DFT results

[EAM (force field)] FePd6Au (space group P4/mmm, tetragonal): conventional cell volume (8 atoms) = 117.1 Å³
[r²SCANh] Cs3In5Si4O14 (space group P-6m2): conventional cell volume = 398.1 Å³, number of formula units Z = 1
[HISS] Hf3Fe2CoPt6 (space group C2/m, monoclinic) (remark: doubtful): conventional cell volume (24 atoms) = 375.6 Å³
[HSE] Li2IrIn (space group F-43m, cubic): conventional cell volume = 244.9 Å³, number of formula units Z = 4
[GGA-PBEsol] Hf5RhCo4 (space group P4/mmm, tetragonal): conventional cell volume = 153.3 Å³, number of atoms in the cell = 10, volume per atom = 15.33 Å³
[HSE] SrCd3O4 (space group Cmmm, orthorhombic): conventional cell volume (Z = 2) = 222.6 Å³, volume per atom = 13.91 Å³
[GGA-PBE] β-quartz GeO2 (space group P6222): conventional cell volume = 152.0 Å³, number of atoms in the cell = 9, volume per atom = 16.89 Å³
[r²SCAN] K3NiO2(O2)2 (space group P-1, triclinic): conventional cell volume = 347.2 Å³, number of atoms in the cell = 20, volume per atom = 17.36 Å³
[HSE] InSnI3 (space group R-3, rhombohedral): conventional cell volume (hexagonal axes, 30 atoms) = 1420 Å³
[r²SCAN] BaNiIn4 (space group Pmma): conventional cell volume (12 atoms) = 306.7 Å³
[r²SCAN+SOC] TlInCd2F4Cl2 (space group I4mm, tetragonal): conventional cell volume = 422.2 Å³, number of formula units Z = 2, volume per atom = 21.11 Å³
[r²SCAN+D3(BJ)-ATM] Mg2CdZnTe4 (space group Pmm2, orthorhombic): conventional cell volume = 258.4 Å³, number of atoms in the cell = 8
[PET-MAD-S 1.6 (machine-learned potential)] In2Al2Se3S3 (space group C2, monoclinic): conventional cell volume = 427.6 Å³, number of formula units Z = 2, volume per atom = 21.38 Å³
[r²SCAN] HfBe2Ge2 (space group P-3m1, trigonal): conventional cell volume (Z = 1) = 77.10 Å³
[PBEsol+U] Mg2CdNd (space group Fm-3m, cubic): conventional cell volume = 393.3 Å³, number of formula units Z = 4
[LDA] D019 Fe3Sn (space group P6_3/mmc, hexagonal): conventional cell volume = 101.7 Å³, number of formula units Z = 2
[GGA-PBEsol] Na2LiTaSSe3 (space group Cm, monoclinic): conventional cell volume (Z = 2) = 611.8 Å³
[r²SCAN] NbW2Mo5 (space group I4/mmm): conventional cell volume = 254.9 Å³, number of formula units Z = 2
[LDA] Sr2CuO2Cl2 (space group I4/mmm): conventional cell volume (14 atoms) = 229.2 Å³, volume per atom = 16.37 Å³
[r²SCAN] RbKGa2F8 (space group I-4): conventional cell volume = 396.7 Å³, number of formula units Z = 2
[GGA-PBEsol] Fr2Pd3Te4 (space group Fmmm, orthorhombic): conventional cell volume = 1200 Å³, number of formula units Z = 4
[r²SCAN] La2PdSi3 (space group Fmmm, orthorhombic): conventional cell volume = 1059 Å³, number of formula units Z = 8, volume per atom = 22.06 Å³
[GGA-PBEsol] MoVW2 (space group F-43m, cubic): conventional cell volume (16 atoms) = 238.4 Å³
[r²SCAN] Pt4S (space group P-42_1c, tetragonal): conventional cell volume (Z = 2) = 153.1 Å³